First-principles data

Nb2MnRh3 (Cmmm) by r2SCAN meta-GGA (remark: metallic, and in good metals electrons carry most of the heat) → Pugh's ratio B/G 2.41, longitudinal sound velocity 5.66 km/s, shear wave velocity 2.93 km/s, mean acoustic wave velocity 3.28 km/s, θ_Debye 395 K, theoretical minimum κ_L 1.1 W/m·K
InAuLa₆ (No. 139) by r2SCAN meta-GGA (remark: metallic, and in good metals electrons carry most of the heat) → Pugh's ratio B/G 2.38, longitudinal sound velocity 2.87 km/s, shear wave velocity 1.49 km/s, mean acoustic wave velocity 1.67 km/s, θ_Debye 156 K, theoretical minimum κ_L 0.32 W/m·K
Sc2Ga (P63/mmc) by r2SCAN meta-GGA (remark: metallic, and in good metals electrons carry most of the heat) → Pugh's ratio B/G 1.68, longitudinal sound velocity 5.65 km/s, shear wave velocity 3.25 km/s, mean acoustic wave velocity 3.61 km/s, θ_Debye 394 K, theoretical minimum κ_L 0.91 W/m·K
2H-NbTe₂ (No. 194) by r2SCAN+rVV10 (remark: metallic, and in good metals electrons carry most of the heat) → Pugh's ratio B/G 1.54, longitudinal sound velocity 2.98 km/s, theoretical minimum κ_L 0.40 W/m·K
Na₂PdN₄O₁₂ (No. 14) by r2SCAN meta-GGA → Pugh's ratio B/G 2.22, longitudinal sound velocity 3.77 km/s, shear wave velocity 2.00 km/s, mean acoustic wave velocity 2.24 km/s, θ_Debye 283 K, theoretical minimum κ_L 0.78 W/m·K
RuFe₅Ti₆ (No. 71) by r2SCAN meta-GGA (remark: metallic, and in good metals electrons carry most of the heat) → Pugh's ratio B/G 1.81, longitudinal sound velocity 7.15 km/s, shear wave velocity 4.03 km/s, mean acoustic wave velocity 4.49 km/s, θ_Debye 568 K, theoretical minimum κ_L 1.5 W/m·K
C₂₀H₂₂Br₂N₂O₂ (No. 2) by r2SCAN+rVV10 → Pugh's ratio B/G 2.87, longitudinal sound velocity 3.55 km/s, shear wave velocity 1.73 km/s, mean acoustic wave velocity 1.94 km/s, θ_Debye 271 K, theoretical minimum κ_L 0.86 W/m·K
ZnO (No. 61) by r2SCAN meta-GGA → Pugh's ratio B/G 3.91, longitudinal sound velocity 5.78 km/s, shear wave velocity 2.53 km/s, mean acoustic wave velocity 2.85 km/s, θ_Debye 367 K, theoretical minimum κ_L 1.1 W/m·K [expt.: ZnO (wurtzite, P63mc): transverse speed of sound 2945 m/s, Debye temperature 416 K (extrapolated to 0 K); ZnO (zincite, P63mc): longitudinal speed of sound 6.4 km/s]
W₂CrAlO₈ (No. 13) by r2SCAN+U → Pugh's ratio B/G 2.15, longitudinal sound velocity 6.95 km/s, shear wave velocity 3.72 km/s, mean acoustic wave velocity 4.16 km/s, θ_Debye 570 K, theoretical minimum κ_L 1.7 W/m·K
Ho₄O₇BCl (No. 14) by r2SCAN meta-GGA → Pugh's ratio B/G 2.37, longitudinal sound velocity 5.07 km/s, shear wave velocity 2.64 km/s, mean acoustic wave velocity 2.95 km/s, θ_Debye 367 K, theoretical minimum κ_L 1.0 W/m·K
AlRu₅Sc₄ (No. 123) by r2SCAN meta-GGA (remark: metallic, and in good metals electrons carry most of the heat) → Pugh's ratio B/G 2.43, longitudinal sound velocity 5.73 km/s, shear wave velocity 2.95 km/s, mean acoustic wave velocity 3.31 km/s, θ_Debye 393 K, theoretical minimum κ_L 1.0 W/m·K
InZnMgSc (No. 47) by r2SCAN meta-GGA (remark: metallic, and in good metals electrons carry most of the heat) → Pugh's ratio B/G 1.81, longitudinal sound velocity 4.71 km/s, shear wave velocity 2.65 km/s, mean acoustic wave velocity 2.95 km/s, θ_Debye 324 K, theoretical minimum κ_L 0.76 W/m·K